Simulation summary

When MgV$_3$O$_8$ (No. 14) is calculated with r2SCAN+U, the stiffness matrix element C$_{44}$ is 62.1 GPa, the stiffness matrix element C$_{55}$ is 41.7 GPa, the stiffness matrix element C$_{66}$ is 47.2 GPa, the stiffness matrix element C$_{15}$ is -9.8 GPa, the stiffness matrix element C$_{25}$ is -22.1 GPa and the stiffness matrix element C$_{35}$ is -21.1 GPa.
We ran DFT (r2SCAN) on ZrIrP (No. 62) and found that its formation energy from the elements is -1.26 eV per atom.